Task: estimate the r2SCAN meta-GGA result for a (120)-oriented wurtz-stannite Cu$_{2}$HgSiS$_{4}$ surface (Si termination above CuS, from the bulk band edges).
Answer: surface electron affinity 4.6 eV

Q: What does HSE06 hybrid DFT give for a (0001)-oriented AgScP$_{2}$S$_{6}$ surface (space group P-31c, No. 163) (3 S termination above P, from the bulk band edges)?
A: The surface electron affinity is 3.8 eV.

Task: estimate the HSE06 hybrid DFT result for a (10-14)-oriented Be$_{2}$(BO$_{3}$)F surface (space group R-3c, No. 167) (O termination above Be, from the bulk band edges).
Answer: surface electron affinity 1.3 eV

Q: What does HSE06 hybrid DFT give for a (01-12)-oriented ZnCoF$_{6}$ surface (space group R-3, No. 148) (F termination above 2 F, from the bulk band edges)?
A: The surface electron affinity is 7.7 eV.

Q: What does r²SCAN+rVV10 give for a (110)-oriented La$_{3}$BiSe$_{6}$ surface (space group Cmc2$_{1}$, No. 36) (Se termination above La, from the bulk band edges)?
A: The surface electron affinity is 3.9 eV.

Q: What does HSE06 hybrid DFT give for a (100)-oriented orthorhombic BaZn$_{2}$As$_{2}$ surface (a half layer of Ba termination above As, Zn, Zn, As, As, Zn, Zn, As, 2 Ba and As, from the bulk band edges)?
A: The surface electron affinity is 2.0 eV.

Q: What does r2SCAN meta-GGA give for a (001)-oriented Cu$_{4}$CdZnSn$_{2}$S$_{8}$ surface (space group P-42m, No. 111) (a half layer of Cu termination above 2 S and CdSn, from the bulk band edges)?
A: The surface electron affinity is 4.6 eV.

Task: estimate the r2SCAN meta-GGA result for the (001) surface of CoAs2 (space group P21/c) (ending in As over As and Co, from the bulk band edges).
Answer: surface electron affinity 4.8 eV

Q: What does r²SCAN+D3(BJ) give for a nanosheet of WMoS$_{3}$Te (space group Pm, No. 6) (2-layer slab)?
A: The surface electron affinity is 4.6 eV.

Q: What does HSE06 hybrid DFT give for a (101)-oriented ramsdellite titanium dioxide surface (O termination above TiO, from the bulk band edges)?
A: The surface electron affinity is 4.6 eV.
Measurements on TiO2 (phase not stated) find a surface electron affinity of 3.9 eV.

Q: What does r²SCAN+U give for a (112)-oriented CuNiCr$_{2}$O$_{8}$ surface (space group C2/m, No. 12) (O termination above 2 O, O and Cr, from the bulk band edges)?
A: The surface electron affinity is 6.7 eV.

Q: What does r²SCAN+rVV10 give for the (10-11) surface of SrMg2Bi2 (space group P-3m1) (ending in Mg over Bi, from the bulk band edges)?
A: The surface electron affinity is 2.7 eV.

Task: estimate the r²SCAN+D3(BJ)-ATM result for a nanosheet of Bi$_{5}$SbS$_{3}$Te$_{6}$ (remark: doubtful).
Answer: electron affinity 4.4 eV

Task: estimate the r²SCAN+D3(BJ)-ATM result for a (001)-oriented Sr$_{2}$CuP$_{2}$O$_{8}$ surface (space group C2/m, No. 12) (6.3 Å thick layer) (remark: not the ground state).
Answer: surface electron affinity 4.5 eV

Task: estimate the HSE06 hybrid DFT result for a (110)-oriented ordered Ba$_{0.75}$Sr$_{0.25}$F$_{2}$ surface (space group I4/mmm, No. 139) (Ba$_{2}$F$_{4}$ termination above BaSrF$_{4}$, from the bulk band edges).
Answer: surface electron affinity -0.7 eV

Task: estimate the r²SCAN+U result for a (010)-oriented double perovskite YNMO surface (O termination above O and Y, from the bulk band edges).
Answer: surface electron affinity 4.2 eV

Q: What does r2SCAN meta-GGA give for the (100) surface of BiMnSnO6 (space group P42nm) (ending in O over 2 O, BiMnSn, 2 O, O, O and 2 O, from the bulk band edges)?
A: The surface electron affinity is 6.2 eV.

Q: What does MS1 give for a (010)-oriented tellurium dioxide surface (space group Ima2, No. 46) (13.1 Å thick layer)?
A: The surface electron affinity is 4.2 eV.

Task: estimate the HISS result for a nanosheet of ordered Hf$_{0.5}$Ti$_{0.5}$S$_{2}$ (space group C2/m, No. 12) (4-layer slab).
Answer: surface electron affinity 5.5 eV

Task: estimate the r2SCAN meta-GGA result for the (116) surface of K2NiF4-type Rb2MgF4 (space group I4/mmm) (ending in RbF over half a plane of F and Mg, from the bulk band edges).
Answer: surface electron affinity -0.3 eV

Q: What does r2SCAN meta-GGA give for a (100)-oriented BaSrCu$_{2}$O$_{4}$ surface (space group Amm2, No. 38) (BaCuO$_{2}$ termination above SrCuO$_{2}$, from the bulk band edges)?
A: The surface electron affinity is 2.4 eV.

Q: What does r²SCAN+rVV10 give for the (111) surface of antifluorite Rb2Se (space group Fm-3m) (ending in Rb over Se, from the bulk band edges)?
A: The surface electron affinity is 1.1 eV.

Q: What does r²SCAN+rVV10 give for the (201) surface of stibnite Sb2S3 (space group Pnma) (ending in half a plane of S over S (out of SbS), Sb (out of SbS), Sb and S, from the bulk band edges)?
A: The surface electron affinity is 4.4 eV.

Q: What does HSE06 hybrid DFT give for a (010)-oriented SbN$_{2}$F$_{5}$ surface (space group Immm, No. 71) (2 F termination above N, from the bulk band edges)?
A: The surface electron affinity is 5.5 eV.